DFT results

| Compound | Symmetry | Method | Remark | Result |
|---|---|---|---|---|
| ZnSiF₆ (zinc fluorosilicate) | R3̄ | hybrid DFT (HSE06) | - | cell volume V (hexagonal axes, 24 atoms) 282.8 Å³ |
| Ba₁₃O₁₂ | I4/m | optB86b-vdW | - | cell volume V (Z = 2) 1098 Å³ |
| Cd₅ZnS₂Te₄ | Cm | DFT (r2SCAN) | - | cell volume V (Z = 2) 732.9 Å³; volume per atom 30.54 Å³ |
| Ba₂TiTaO₆ | P4/mmm | PBE+rVV10L | - | cell volume V (10 atoms) 135.5 Å³ |
| CsSnI₃ (cesium tin triiodide) | Pnma | optB86b-vdW | it relaxed far from the starting structure | cell volume V (20 atoms) 909.8 Å³ |
| Mg₂Hf₂Zr | I4/mmm | r2SCAN+SOC | - | cell volume V 222.9 Å³; number of atoms in the cell 10; volume per atom 22.29 Å³ |
| KInSn₂ | C222₁ | DFT (r2SCAN) | - | cell volume V (Z = 4) 517.1 Å³ |
| Lu₂Si₂O₇ (lutetium pyrosilicate) | C2/m | hybrid DFT (HSE06) | - | cell volume V (Z = 2) 277.6 Å³ |
| CrB-type yttrium monosilicide | Cmcm | PET-MAD-S 1.6 (machine-learned potential) | - | cell volume V 174.0 Å³; number of atoms in the cell 8 |
| scheelite-type NH₄ReO₄ | I4₁/a | r2SCAN+rVV10 | - | cell volume V (Z = 4) 432.8 Å³; volume per atom 10.82 Å³ |
| In₇P₄Sb₃ | R3m | DFT (PBEsol) | - | cell volume V (hexagonal axes, 42 atoms) 1225 Å³ |
| TiGeO₄ | I4̄ | DFT (PBEsol) | - | cell volume V 252.6 Å³; number of atoms in the cell 12 |